DFT results

| crystal | space group | case | method | remark | result |
|---|---|---|---|---|---|
| bcc Cs(110)/half-Heusler LiZnP(110) junction | - | - | r2SCAN+rVV10 | this method failed a lab check: work of separation | work of separation 0.39 J/m^2 |
| ScPd₂Pb | No. 225 | (111) surface plane | r2SCAN meta-GGA | - | surface energy γ 1.20 J/m^2 |
| YSc₂Se | No. 63 | - | r2SCAN meta-GGA | metallic, and in good metals electrons carry most of the heat | bulk-to-shear modulus ratio 1.46; longitudinal sound velocity v_L 5.34 km s⁻¹; transverse speed of sound 3.19 km s⁻¹; average sound velocity 3.53 km s⁻¹; characteristic Debye temperature Θ 369 K; κ_L,min 0.80 W m⁻¹ K⁻¹ |
| BaIr2 | P4332 | - | r2SCAN meta-GGA | - | formation energy from the elements -0.36 eV atom⁻¹ |